{"compound": "tetragonal AlAs4Ga2In", "space_group": "P-4m2", "method": "PET-OMAD-S (machine-learned potential)", "unit-cell volume [Å³]": 192.8, "number of formula units Z": 1}